First-principles data

| Compound | Space group | System | Theory | Calculated bandgap energy [eV] | experiment |
|---|---|---|---|---|---|
| HfZrO$_4$ (hafnium zirconate) | P-4m2 | - | GW (G0W0@PBE) | 5.90 | - |
| LiMoN$_2$ | R3m | - | DFT (PBEsol) | 0.00 | - |
| K$_3$Na$_3$Lu$_8$O$_{15}$ | P3m1 | - | r2SCANh | 3.76 | - |
| GdIrAgH6 | F-43m | - | r2SCAN meta-GGA | 0.00 | - |
| ullmannite-type BiIrSe | - | - | HSE06 hybrid DFT | 1.22 | - |
| Rb$_2$WCl$_6$ | Fm-3m | same cell size and shape as Cs$_2$WCl$_6$ | DFT (PBEsol) | 0.00 | - |
| ZnSnSb2 | I-42d | - | r2SCAN meta-GGA | 0.14 | band gap = 0.4 eV (chalcopyrite) |
| FePd$_3$ | P6$_3$/mmc | - | r2SCAN meta-GGA | 0.00 | FePd3 (Pm-3m): band gap = 0 eV (a metal, no gap) |
| BiThN$_2$I | Cmcm | - | r2SCAN+rVV10 | 1.69 | - |
| WMoSe$_2$Te$_2$ | P-6m2 | +2% [11-20] uniaxial strain | HSE06@PBE | 1.18 | - |
| NaAgPdCl6 | P312 | - | HSE06 hybrid DFT | 1.11 | - |
| HfPdSi | F-43m | - | HSE06 hybrid DFT | 0.99 | - |
| KNbN$_2$ | P4$_1$2$_1$2 | - | r2SCAN meta-GGA | 2.09 | - |
| ZnV$_2$TeO$_8$ | P-4 | - | HSE06 hybrid DFT | 4.69 | - |
| Mg$_4$HfSiO$_8$ | C2/m | - | DFT (PBE) | 3.30 | - |
| LiCuCl$_2$ | P6$_3$/mmc | - | HSE06 hybrid DFT | 4.56 | - |